First-principles data

Crystal	Symmetry	Method	Result
trigonal Cu2InGaO4	P-3m1	LDA	unit cell volume (8 atoms) 95.46 Å³
hexagonal germanium monosulfide	P63/mmc	rVV10	unit-cell volume 85.79 Å³; number of formula units Z 2
tetragonal La4Ni8AgPdSb6	I-42m	r²SCAN	conventional cell volume (Z = 2) 782.9 Å³
tetragonal Hg5S3Te2	I4/mmm	PET-OMat-S (machine-learned potential)	unit-cell volume 509.6 Å³; number of atoms in the cell 20
trigonal Co2AuCuSn4	P-3m1	GGA-PBEsol	unit cell volume 144.8 Å³; number of atoms in the cell 8
cubic Rh2ZnSi	Fm-3m	r²SCAN	unit cell volume (16 atoms) 204.6 Å³; volume per atom 12.79 Å³
Nb2InN	P63/mmc	r²SCAN	unit-cell volume (Z = 2) 124.5 Å³
tetragonal V4GaB	P4/mcc	GGA-PBEsol	conventional cell volume 144.7 Å³; number of atoms in the cell 12; volume per atom 12.06 Å³
MnV5O6	C2/m	r2SCAN+U	volume of the conventional unit cell (Z = 2) 244.3 Å³
tetragonal NbIr2Al	P4/mmm	GGA-PBEsol	unit-cell volume (4 atoms) 57.88 Å³
orthorhombic NiPdIn2	Pmm2	GGA-PBEsol	volume of the unit cell (Z = 3) 192.8 Å³
tetragonal La2Pt2In	P4/mbm	r²SCAN	volume of the unit cell (Z = 2) 247.9 Å³; volume per atom 24.79 Å³
trigonal BaZn2P2	P-3m1	r²SCAN	cell volume (5 atoms) 110.5 Å³
WAg	Cmme	EAM (force field)	unit cell volume (8 atoms) 136.3 Å³; volume per atom 17.04 Å³
rhombohedral WMo2Si2C5	R3m	PET-OMAD-S (machine-learned potential)	unit cell volume (hexagonal axes, 30 atoms) 349.6 Å³; volume per atom 11.65 Å³
monoclinic Al6Ga2Te3Se5	Pm	MACE-MPA-0+D3(BJ) (machine-learned potential)	cell volume V 425.3 Å³; number of formula units Z 1
orthorhombic TiSi2O6	C222	SevenNet-0 (machine-learned potential)	unit cell volume (Z = 2) 288.7 Å³
hexagonal HfFeGe	P-62m	r²SCAN	unit-cell volume 140.3 Å³; number of atoms in the cell 9
tetragonal ScHfAuZn	P4mm	optB88-vdW	unit cell volume (Z = 1) 75.35 Å³
hexagonal CuCd4As3	P-6m2	GGA-PBEsol	unit-cell volume (8 atoms) 169.5 Å³
ZrGe2	P6222	HSE	unit-cell volume 161.3 Å³; number of formula units Z 3; volume per atom 17.92 Å³
monoclinic YTa3O9	P21/m	r2SCAN+rVV10	cell volume (26 atoms) 318.5 Å³
tetragonal NbNi4Be2Si2	I4/mmm	r²SCAN	cell volume (Z = 2) 197.1 Å³
TiTaW2	P4/mmm	r²SCAN	cell volume 65.49 Å³; number of atoms in the cell 4
orthorhombic SrMgCl4	Cmmm	GGA-PBEsol	volume of the unit cell 321.4 Å³; number of atoms in the cell 12; volume per atom 26.79 Å³
orthorhombic HfZr2N	Cmc21	r²SCAN	unit-cell volume 286.1 Å³; number of formula units Z 4; volume per atom 17.88 Å³
hexagonal hafnium diselenide	P63mc	rVV10	unit-cell volume (6 atoms) 156.6 Å³
hexagonal KPb2PCl2	P-6m2	PET-MAD-S 1.6 (machine-learned potential)	unit cell volume (Z = 1) 173.7 Å³
monoclinic Mg2HfIn	C2/m	HSE12s	conventional cell volume (8 atoms) 169.6 Å³
orthorhombic CdZn2SeTe2	Imm2	r²SCAN	volume of the conventional unit cell 342.8 Å³; number of atoms in the cell 12
rhombohedral TlIF6	R-3m	GGA-PBEsol	volume of the conventional unit cell (hexagonal axes) 451.1 Å³; number of atoms in the cell 24
orthorhombic Ga5PAs3Sb	Imm2	GFN1-xTB (tight binding)	cell volume V (20 atoms) 492.7 Å³